Compound & Symmetry & System & Method & Remark & Result \\
\hline
FeCo3Ni8 & P-31m & - & r²SCAN & metallic, and in good metals electrons carry most of the heat & K/μ 2.25; longitudinal elastic wave velocity (v$_{l}$) 6.18 km s⁻¹; sound velocity v$_{T}$ (shear mode) 3.26 km s⁻¹; mean sound velocity v$_{m}$ 3.65 km s⁻¹; Debye temperature (Θ$_{D}$) 493 K; amorphous limit of the lattice thermal conductivity 1.5 W m-1 K-1 \\
AgAu$_{2}$AlTe$_{4}$ & I$\bar{4}$2m & - & r²SCAN+rVV10 & - & imaginary part of the dielectric constant due to interband transitions at 0.5 eV 29; imaginary part of the dielectric constant due to interband transitions at 0.75 eV 26; imaginary part of the dielectric constant due to interband transitions at 1 eV 13; imaginary part of the dielectric constant due to interband transitions at 1.25 eV 6.0; imaginary part of the dielectric constant due to interband transitions at 1.5 eV 3.4; imaginary part of the dielectric constant due to interband transitions at 2 eV 0.95 \\
Sr$_{2}$Mg$_{2}$As$_{3}$ & C2/m & - & r²SCAN+rVV10 & - & dE_g/dP -1.7 meV/GPa; theoretical hydrostatic deformation potential of the gap (dE_g/dlnV) 0.09 eV; theoretical direct band gap deformation potential ∂E$_{g}$,dir/∂ln V -0.25 eV; B 50.4 GPa \\
Ca3Pt8Ga & R3m & - & r²SCAN & - & reflectivity at 450 nm 56 %; reflectivity at 550 nm 58 %; reflectivity at 633 nm 55 %; reflectivity at 650 nm 55 % \\
Ba$_{3}$Zn$_{2}$Sb$_{4}$ & C2/m & - & r²SCAN+rVV10 & - & ε$_{1}$ at 633 nm 18; dielectric loss factor ε″ at 633 nm wavelength 8.1 \\
Co$_{3}$Ni$_{3}$Cu & P6$_{3}$/m & $\mathrm{Pt_{Ni}}$ defect, site fraction 1/12 & PBEsol & - & DOS near E$_{F}$ (about ±0.4 eV) 1.137 states/eV per atom; DOS spin polarization near E$_{F}$ -67.31 %; total spin magnetic moment of the cell 27.34 μB; maximum local spin moment 1.718 μB \\
LiTa$_{3}$O$_{8}$ & C2/c & - & r²SCAN with HSE06 band edges & only lower bounds & Fermi-level limit for hole doping measured upward from the top of the valence band 2.14 eV; n-type doping limit below the CBM 0.01 eV \\
Ba$_{5}$SrS$_{6}$ & C2/m & negative charge carriers (e⁻) & HSE06+SOC & - & S at carrier concentration 1e+18 cm⁻³ and T = 300 K -501 uV/K; S at carrier concentration 1e+19 cm⁻³ and T = 300 K -305 uV/K; S at carrier concentration 1e+20 cm⁻³ and T = 300 K -129 uV/K; S at carrier concentration 1e+21 cm⁻³ and T = 300 K -29 uV/K \\